G₀W₀@HSE06 (with r2SCAN's spin-orbit coupling added) predicts that LiTaO2 in P63/mmc (start: HSE06) has a least direct gap by G0W0 from HSE06 with spin-orbit coupling of 2.81 eV and an excess of the least direct gap over the band gap by G0W0 from HSE06 with spin-orbit coupling of 0.00 eV.